- lead magnesium tin bromide PbMgSn2Br8 in P2/m: r²SCAN+rVV10 shifted to the HSE06 gap refractive index at long wavelengths 2.22, electronic permittivity 4.91, refractive index at 589 nm 2.36, birefringence at long wavelengths 0.029, birefringence at 589 nm 0.015, Abbe number 11
- Tl2Pb2Se3 in C2/m: r²SCAN+rVV10 shifted to the HSE06 gap refractive index at long wavelengths 3.71, electronic permittivity 13.8, refractive index at 589 nm 5.07, birefringence at long wavelengths 0.272, birefringence at 589 nm 0.761, onset of direct absorption at 1 per μm 1.41 eV
- Pt2SeS3 in C2/m: r²SCAN+rVV10 shifted to the HSE06 gap refractive index at long wavelengths 3.45, electronic permittivity 11.9, refractive index at 589 nm 4.56, birefringence at long wavelengths 0.582, birefringence at 589 nm 0.960, onset of direct absorption at 1 per μm 1.84 eV
- Pb3P4O13 in P-1: r²SCAN shifted to the HSE06 gap + spin-orbit coupling refractive index at long wavelengths 1.85, electronic permittivity 3.44, refractive index at 589 nm 1.89, birefringence at long wavelengths 0.015, birefringence at 589 nm 0.018, Abbe number 35
- strontium niobium oxide SrNb8O14 in Pbam: r²SCAN shifted to the HSE06 gap refractive index at long wavelengths 3.24, electronic permittivity 10.5, refractive index at 589 nm 3.14, birefringence at long wavelengths 0.390, birefringence at 589 nm 0.270, onset of direct absorption at 1 per μm 0.94 eV
- cadmium indium fluoride CdIn2F4 in I4/mmm: r²SCAN+rVV10 shifted to the HSE06 gap refractive index at long wavelengths 2.62, electronic permittivity 6.84, refractive index at 589 nm 3.41, birefringence at long wavelengths 0.431, birefringence at 589 nm 0.431, onset of direct absorption at 1 per μm 1.97 eV